band alignment in G0W0 (on r²SCAN's bands) predicts that a double perovskite Ba₂MgUO₆(110) slab (remark: edges about 1.0 eV higher on a face of like energy) has a surface ionisation energy by G0W0 at the most stable face of 7.30 eV and a surface electron affinity by G0W0 at the most stable face of 2.21 eV.
band alignment in G0W0 (on r²SCAN's bands) gives the (0001) surface of TlSmTe2 in R-3m (remark: 4f levels left out) a surface ionisation energy by G0W0 at the most stable face of 4.19 eV and a surface electron affinity by G0W0 of 2.76 eV.
band alignment in G0W0 (on r²SCAN's bands) gives a Bi2 Mg1 Te4(0001) slab in R3̄m, No. 166 a surface ionisation energy by G0W0 at the most stable face of 5.50 eV and a surface electron affinity by G0W0 of 4.38 eV.